## β-Si3N4
revPBE+D3 results
unit-cell volume (14 atoms): 148.4 Å³

## tetragonal KBH4
DFT-HSE06 results
unit-cell volume (Z = 2): 147.8 Å³

## Zn5AuY6 (space group Cmmm)
DFT-r2SCAN results
unit-cell volume: 544.6 Å³
number of atoms in the cell: 24
volume per atom: 22.69 Å³

## Cr6V5Ti (space group Immm)
DFT-r2SCAN results
unit-cell volume (Z = 2): 317.3 Å³